DFT (PBEsol) gives NaAu5Zn (I-4m2) a formation energy of -0.20 eV/atom.